Computed values

[r²SCAN] lutetium palladium antimonide (Lu₅Pd₂Sb) (space group No. 140): shear modulus = 29.9 GPa, Young's modulus = 79.7 GPa, Poisson ratio = 0.33, density = 10.6 g/cm³, hydrostatic bulk modulus = 78.3 GPa, universal anisotropy index = 1.2
[r²SCAN+rVV10] GeSb₂Te₄ (space group No. 160): exfoliation energy = 19.6 meV/Å², exfoliation energy = 43 meV/atom, exfoliation energy from a better stacking = 21.0 meV/Å², layer step in vacuum level = 0.54 eV
[r²SCAN+U] Co₂FeGeO₆ (space group No. 146), at T = 300 K: lattice thermal conductivity (a) = 17 W/(m K), lattice thermal conductivity (b) = 17 W/(m K), lattice thermal conductivity (c) = 14 W/(m K)
[B3LYP] TaCl3 (space group C2/m) (remark: it relaxed far from the starting structure): magnetic moment = 0.00 μB per atom